First-principles data

- HfO6Sr2Zr (No. 87): DFT-PBEsol cell volume V 272.0 Å³, number of atoms in the cell 20, volume per atom 13.60 Å³